AlNbO6Ti (P4_2nm, tetragonal) was studied in HSE06, where its magnetic moment equals 0.00 μB/atom.

Gadox (Gd2O2S) was studied in r2SCAN, where its magnetic moment equals 0.00 μB/atom.

pyrite-type OsS2 (Pa-3) was studied in r²SCAN+rVV10, where its magnetic moment equals 0.00 μB/atom.

Within PBEsol, FeO6Sb2 (P-31m, trigonal) (P-31m configuration, 33% heteroatomic pairs) is found to have a magnetic moment of 0.22 μB/atom.